Computed values

Compound	Space group	Theory	Contrast of the reflectance between polarisations at 633 nm [points]	Mean ε2 of the transitions between bands from 800 to 2500 nm	Mean absorption of a small sphere in water from 700 to 1350 nm [μm² per μm³]	Mean absorption of a small sphere in water from 400 to 700 nm [μm² per μm³]
In3W5O15	P4/mbm	r²SCAN	2	5.3	25.7	10.8